| crystal | symmetry | case | method | remark | result | experiment |
|---|---|---|---|---|---|---|
| CaSnF6 | R-3 | O on F's site | r²SCAN with HSE06 band edges | - | ZPL for capture of a valence-band hole (initial charge state -1) 5.00 eV; reorganization energy for hole capture by the q = -1 defect 1.66 eV; avg. phonon energy (h⁺ capture at q = -1) 49 meV; lower limit of the Huang-Rhys parameter for hole capture at q = -1 34.1; classical NMP hole-capture barrier (initial charge state -1) 1.67 eV; PL band maximum ħω_max for radiative capture of a VBM hole in charge state -1 3.34 eV | - |
| BaCuTiS3 | Cmcm | - | DFT-HSE06 | - | largest absolute integrated magnetization in any Ti atomic sphere 0.84 μ_B | - |
| m-HfO2 | - | defect pair of a tungsten atom occupying a hafnium lattice site and the oxygen self-interstitial | PBE0 | the host may rearrange around W_Hf–O_i(-3); the host may rearrange around W_Hf–O_i(-4) | E(3-/4-) - E_VBM 6.04 eV | - |
| BiAsTeSe2 | R3m | electrons | HSE06 + spin-orbit coupling | - | Seebeck coefficient α for a doping density of 1e+18/cm³ at 600 K -220 uV/K; Seebeck coefficient α for a doping density of 1e+19/cm³ at 600 K -171 uV/K; Seebeck coefficient α for a doping density of 1e+20/cm³ at 600 K -93 uV/K | - |
| SrAg2Sn2 | I4/mmm | - | WC | - | DOS within ~0.2 eV of EF 0.343 states/eV per atom | - |
| Sc2MoOs3 | P-3m1 | - | r²SCAN+rVV10 | - | bulk modulus B0 236 GPa | - |
| Bi4MgO8 | P-1 | (010) face, top layer a half layer of Bi, then O, from the bulk band edges | DFT-r2SCAN | - | surface ionisation energy 4.94 eV | - |
| CrPdP | P-62m | (10-10) surface, 16.4 Å film | DFT-HSE06 | doubtful: it includes the strain energy of another functional's geometry | specific surface energy 1.30 J/m2 | - |
| Si3N4/GaN(0001) heterojunction | - | - | r²SCAN with HSE06 band edges | this method missed its lab check | hole tunneling barrier -0.97 eV; IPE barrier Φe 4.74 eV | the interface of GaN with Si3N4: valence band offset = 0.4 eV (Si3N4's edge is the higher, (0001) face, type II alignment, GaN (0001) surface, photoemission) |
| BaAl2O(BO3)2 | R32 | (10-14) face | DFT-r2SCAN | - | specific surface energy 0.84 J/m2 | - |
| cubic perovskite CsCdF3 | - | - | DFT-r2SCAN | - | energy above hull (E_hull) 0.0 meV atom⁻¹; cohesive energy (E_coh) 3.61 eV atom⁻¹; mass per unit volume 5.60 g cm⁻³ | density = 5.639 g/cm³ (perovskite (cubic), 298 K, X-ray) |
| NaScRuH6 | F-43m | on the lattice of NaLaRuH6 | PBEsol+U+SOC | - | conduction-band effective mass 1.02 m_e | - |
| Ba7In2Se6F8 | C2/m | (010) face, top layer Ba7In2Se6F8, then Ba7In2Se6F8, from the bulk band edges | DFT-r2SCAN | - | E_vac − E_CBM 2.67 eV | - |
| L10 MnPd | P4/mmm | Bi substituting for Mn, 1 in 16 | DFT-r2SCAN | - | ΔE_sub 1.00 eV | - |
| BaCaZnSb2 | Cmc2_1 | - | r²SCAN + spin-orbit coupling | The undoped crystal's own electrons and holes change the coefficient by 10 μV/K or more up to 10¹⁸ per cm³ at 300 K, up to 10¹⁹ at 600 K and up to 10¹⁹ at 900 K, and the second set's often at heavier doping and lower temperature too. Those values, of which some even have their sign reversed, hang on the gap, and on giving electrons and holes the same relaxation time. r2SCAN usually makes a gap too narrow. HSE06 gives these bands a gap of 0.36 eV | Seebeck coefficient along a at zero doping and T = 300 K -282 uV/K; Seebeck coefficient along a at zero doping and T = 600 K -187 uV/K; Seebeck coefficient along a at zero doping and T = 900 K -156 uV/K; intrinsic b-axis thermopower at 600 K 72 uV/K; intrinsic b-axis thermopower at 900 K 62 uV/K | - |
| P63/mmc Ti2InN(0001) on Pnma HfSi(110) | - | - | r²SCAN+rVV10 | - | ideal work of separation (W_sep) 3.61 J/m2; shortest interatomic distance across the interface 2.53 Å; contact potential 1.09 eV | - |